formula, symmetry, case, measured, theory, result
bismuth monotelluride, "Fm3̄m, No. 225", -, "a = 6.47 Å (halite, 298 K); BiTe (tsumoite, hexagonal, P-3m1): density = 8.16 g/cm³", r2SCAN meta-GGA, calculated density 8.262 g cm⁻³; average distance from each atom to its closest neighbor 3.234 Å; lattice parameter a 6.468 Å; avg. NN distance at the Bi site (6 neighbors) 3.234 Å
Ca2MgAs2, Cmc21, "As vacancy, site 4a at 0 0.18 0.75", -, r2SCAN+rVV10 with HSE06 band edges, "E_ZPL (electron capture, initial charge +2) 1.59 eV; dFC (electron capture, initial charge state +2) 0.37 eV; ⟨ħω⟩ (e⁻ capture, initial q = +2) 25 meV; lower bound on the electron–phonon coupling strength (Huang–Rhys S) for electron capture at defect charge +2 14.4; classical NMP barrier (e⁻ capture, initial charge state +2) 1.02 eV; emission peak energy for radiative electron capture in charge state +2 1.23 eV"
tellurium trioxide, "R3̄c, No. 167", "V_Te defect, in equilibrium with the competing phases the host would decompose into", -, r2SCAN with HSE06 band edges, defect formation energy at the valence band maximum (q = +4) 0.80 eV; defect formation energy at the valence band maximum (q = +3) 2.13 eV; defect formation energy at the valence band maximum (q = +2) 3.94 eV; defect formation energy at the valence band maximum (q = +1) 6.11 eV; defect formation energy at the valence band maximum (q = -3) 17.53 eV
Rb₃Cu₂CoF₉, "Cm, No. 8", -, -, r2SCAN+U, minimum Cu–F interatomic distance 1.87 Å; minimum Co–F interatomic distance 1.99 Å; minimum Rb–F interatomic distance 2.81 Å